{"formula": "ilmenite-type ZnSiO₃", "xc": "r2SCAN", "axial strain εa (%) at a volume strain of 1%": 0.26, "per cent change in c-axis length for a unit-cell volume change of 1 per cent": 0.48}
{"formula": "Sr2Cu2ZnO2Se2", "sg": "I4/mmm", "xc": "r2SCAN", "axial strain εa (%) at a volume strain of 1%": 0.21, "per cent change in c-axis length for a unit-cell volume change of 1 per cent": 0.58}
{"formula": "Bi2Fe4O9", "sg": "Pbam", "xc": "r2SCAN+U", "axial strain εa (%) at a volume strain of 1%": 0.51, "axial strain εb (%) at a volume strain of 1%": 0.27, "per cent change in c-axis length for a unit-cell volume change of 1 per cent": 0.22}
{"formula": "monoclinic magnesium zinc oxide Mg₅ZnO₆", "sg": "#12", "xc": "r2SCAN", "axial strain εa (%) at a volume strain of 1%": 0.33, "axial strain εb (%) at a volume strain of 1%": 0.34, "per cent change in c-axis length for a unit-cell volume change of 1 per cent": 0.33}
{"formula": "hexagonal indium molybdenum selenide InMo₃Se₃", "sg": "#176", "xc": "r2SCAN", "axial strain εa (%) at a volume strain of 1%": 0.48, "per cent change in c-axis length for a unit-cell volume change of 1 per cent": 0.04}
{"formula": "tetragonal ordered GeTe₀.₈Se₀.₂", "sg": "#139", "xc": "r2SCAN+rVV10", "axial strain εa (%) at a volume strain of 1%": 0.33, "per cent change in c-axis length for a unit-cell volume change of 1 per cent": 0.35}
{"formula": "tetragonal Cd₃Mg₂TeS₄", "sg": "#119", "xc": "r2SCAN+rVV10", "axial strain εa (%) at a volume strain of 1%": 0.23, "per cent change in c-axis length for a unit-cell volume change of 1 per cent": 0.53}
{"formula": "monoclinic yttrium tungsten nitride YWN₃", "sg": "#15", "xc": "r2SCAN", "axial strain εa (%) at a volume strain of 1%": 0.36, "axial strain εb (%) at a volume strain of 1%": 0.54, "per cent change in c-axis length for a unit-cell volume change of 1 per cent": 0.31}